Simulation summary

Task: estimate the DFT-PBE result for Fe₃Si (triiron silicide) in Pm3̄m, no. 221.
Answer: unit cell volume (4 atoms) 45.57 Å³ and volume per atom 11.39 Å³

Q: What does DFT-HSE06 give for GeC in P3m1?
A: The unit cell volume is 331.9 Å³ and the number of formula units Z is 14.

Task: estimate the MACE-MPA-0 (machine-learned potential) result for Ca₂AgSbS₄ in P2/m, no. 10.
Answer: unit cell volume (Z = 1) 182.6 Å³

Q: What does PET-OMAD-S (machine-learned potential) give for W4Mo in I4/m?
A: The unit cell volume is 156.3 Å³ and the number of formula units Z is 2.

Q: What does DFT-HSE06 give for Pb2NH in P-3m1?
A: The unit cell volume is 70.16 Å³ and the number of atoms in the cell is 4.

Q: What does DFT-r2SCAN give for AcPd2 in I41/amd?
A: The unit cell volume is 294.2 Å³ and the number of atoms in the cell is 12.

Task: estimate the MACE-MPA-0 (machine-learned potential) result for cadmium dolomite (Mg₀.₅Cd₀.₅CO₃).
Answer: unit cell volume (hexagonal axes) 322.2 Å³ and number of atoms in the cell 30

Q: What does DFT (LDA) give for AlGaSe2 in Cm?
A: The unit cell volume is 569.6 Å³, the number of formula units Z is 6 and the volume per atom is 23.73 Å³.

Task: estimate the DFT (LDA) result for Y₆In₂O in Fm3̄m, no. 225.
Answer: unit cell volume (Z = 4) 841.2 Å³

Q: What does DFT-PBEsol give for Ti3Ge in Pm-3n?
A: The unit cell volume is 123.9 Å³ and the number of formula units Z is 2.

Task: estimate the r2SCAN+rVV10 result for Li₂Ca₃Ge₂Te₆ in R3̄m, no. 166.
Answer: unit cell volume (hexagonal axes, 39 atoms) 1099 Å³ and volume per atom 28.19 Å³

Q: What does MACE-MPA-0 (machine-learned potential) give for LaSc3 in Pm-3m?
A: The unit cell volume (4 atoms) is 110.8 Å³ and the volume per atom is 27.69 Å³.

Task: estimate the SevenNet-0 (machine-learned potential) result for AuAg in Pmmn, no. 59.
Answer: unit cell volume 72.28 Å³ and number of atoms in the cell 4

Q: What does PET-OMAD-S (machine-learned potential) give for HfTiAsSb in P6₃mc, no. 186?
A: The unit cell volume is 162.1 Å³ and the number of formula units Z is 2.

Q: What does DFT-PBEsol give for ordered Ta₁.₅Nb₀.₅O₃ in P1̄, no. 2?
A: The unit cell volume (20 atoms) is 269.4 Å³ and the volume per atom is 13.47 Å³.

Task: estimate the r2SCAN+rVV10 result for Na4La3NpTe8 in R-3m.
Answer: unit cell volume (hexagonal axes, 48 atoms) 1621 Å³

Task: estimate the SevenNet-l3i5 (machine-learned potential) result for SrHOI in C2/m, no. 12.
Answer: unit cell volume 395.1 Å³ and number of formula units Z 4

Q: What does r2SCAN+rVV10 give for C₉H₇FO₂S in P1̄, no. 2?
A: The unit cell volume (Z = 2) is 408.4 Å³.

Task: estimate the DFT-r2SCAN result for FePtNi₁₄ in Amm2, no. 38.
Answer: unit cell volume 352.8 Å³ and number of atoms in the cell 32

Q: What does r2SCAN+SOC give for VReP₂ in P3̄m1, no. 164?
A: The unit cell volume (4 atoms) is 54.04 Å³.

Q: What does DFT-r2SCAN give for Li₂CaZrS₄ in C2, no. 5?
A: The unit cell volume (32 atoms) is 629.8 Å³.

Task: estimate the DFT-r2SCAN result for Mg₆Pd₂Cu in P3̄m1, no. 164.
Answer: unit cell volume (9 atoms) 156.6 Å³

Task: estimate the MACE-MPA-0 (machine-learned potential) result for CaPd₂Ge₂ in I4/mmm, no. 139.
Answer: unit cell volume (10 atoms) 192.3 Å³

Task: estimate the BEEF-vdW result for NiPTe in P3m1.
Answer: unit cell volume (3 atoms) 57.83 Å³

Q: What does DFT-PBEsol give for Ta₂Be in I4/mcm, no. 140?
A: The unit cell volume is 173.6 Å³ and the number of atoms in the cell is 12.

Task: estimate the GFN1-xTB (tight binding) result for Sn (tin) in P6₃/mmc, no. 194.
Answer: unit cell volume (8 atoms) 275.7 Å³

Q: What does r2SCANh give for Ti₈SiO₃(CO₃)₁₅ in P1, no. 1?
A: The unit cell volume is 849.6 Å³, the number of formula units Z is 1 and the volume per atom is 11.80 Å³.

Task: estimate the rSCAN result for NaCsTe in F4̄3m, no. 216.
Answer: unit cell volume 586.3 Å³ and number of formula units Z 4

Q: What does PBE+D3 give for Zn₂Mo₃O₈ in P6₃mc, no. 186?
A: The unit cell volume is 288.1 Å³ and the number of atoms in the cell is 26.

Task: estimate the DFT-r2SCAN result for SnS (tin monosulfide) in P6₃mc, no. 186.
Answer: unit cell volume (Z = 2) 137.2 Å³ and volume per atom 34.31 Å³

Task: estimate the DFT-PBEsol result for ordered Mg₀.₅Zn₀.₅Se₀.₂₅Te₀.₇₅ in P4̄m2, no. 115.
Answer: unit cell volume 232.0 Å³, number of atoms in the cell 8 and volume per atom 29.00 Å³

Q: What does r2SCAN+D3 give for K₂WO₄ (potassium tungstate) in C2/m, no. 12?
A: The unit cell volume is 500.4 Å³ and the number of atoms in the cell is 28.